optB86b-vdW gives tetragonal potassium superoxide a spin moment per O atom of 0.33 μ_B.